compound, space group, theory, remark, result
NaZnCdInS4, P1, hybrid DFT (HSE06), -, volume of the unit cell 195.8 Å³; number of atoms in the cell 8
Ni3Pt4Cu, P4/mmm, DFT (r2SCAN), doubtful, volume of the unit cell 105.8 Å³; number of formula units Z 1; volume per atom 13.22 Å³
La4PSe3, I4/mmm, DFT-PBEsol, -, volume of the unit cell 433.7 Å³; number of formula units Z 2; volume per atom 27.10 Å³
CBrN, R3m, rVV10, -, volume of the unit cell (hexagonal axes) 190.9 Å³; number of formula units Z 3
BaCoSO, P2_1/m, DFT (r2SCAN), -, volume of the unit cell 153.3 Å³; number of atoms in the cell 8
SrCuSn, P63/mmc, r2SCAN+D3(BJ)-ATM, -, volume of the unit cell (6 atoms) 160.8 Å³; volume per atom 26.79 Å³
HfZr3O8, Pmm2, DFT (LDA), -, volume of the unit cell 128.9 Å³; number of atoms in the cell 12
Mo2Ga5, P4/mbm, DFT-PBE, -, volume of the unit cell (14 atoms) 228.3 Å³; volume per atom 16.31 Å³